amorphous Se0.45Te0.3Ge0.17As0.08 was studied in r2SCAN (remark: a learned potential made the glass), where its DC dielectric constant equals 13.231. Mn2AlSi (space group I4/mmm, no. 139) was studied in r2SCAN, where its density of states at the Fermi level equals 0.62 per eV per atom. Within r2SCAN+rVV10, Rb5PtO2Se (space group P4/mmm) is found to have an energy above the hull (EAH) of 0.0 meV/atom, a cohesive energy of 3.23 eV atom⁻¹, a calculated density of 4.32 g/cm3 and an energy of formation including the spin-orbit interaction of -1.152 eV atom⁻¹. Within r2SCAN+U, CrV3(PO4)6 (space group R3, no. 146) is found to have an elastic stiffness constant C11 of 140 GPa, an elastic stiffness constant C12 of 10.4 GPa, an elastic stiffness constant C13 of 45.4 GPa, an elastic stiffness constant C33 of 90.7 GPa, an elastic stiffness constant C44 of 46.9 GPa and an elastic stiffness constant C14 of -6.5 GPa.